Calculations on MgCd$_5$S$_5$Se in Cm, #8 with DFT (PBEsol) yield a unit-cell volume (24 atoms) of 599.2 Å³ and a volume per atom of 24.97 Å³.